* BBiHf₇O₃₂Si₇ in Pm: r²SCAN+rVV10 net moment 0.00 μB/atom
* Cr₂NiTe₄ in Fd3̄m: r2SCAN net moment 0.71 μB/atom
* Co in Fm-3m: r2SCAN net moment 1.82 μB/atom; vs measured: saturation moment per atom 1.7 μB (fcc, bulk phase value)
* AgBr₆KSc in C2: r²SCAN+rVV10 net moment 0.00 μB/atom
* Al₁₀Mn₃ in P6₃/mmc: r2SCAN net moment 0.00 μB/atom
* BaF₈W in Pmmn: r2SCAN net moment 0.00 μB/atom
* LiLu₂O₆Ru in P2₁/c, -0.8% uniaxial strain along [010]: PBEsol net moment 0.30 μB/atom
* CrTeBr in P3m1: r²SCAN+rVV10 net moment 1.00 μB/atom
* Sc5MoTcC7 in Amm2: r2SCAN net moment 0.00 μB/atom
* PdHfF6 in Fm-3m: r2SCAN net moment 0.00 μB/atom
* Fe₃IrSi₄ in R3: r2SCAN net moment 0.00 μB/atom
* Ru2Co2Ni in P2/m, -2% biaxial strain in the (001) plane: PBEsol+SOC net moment 0.73 μB/atom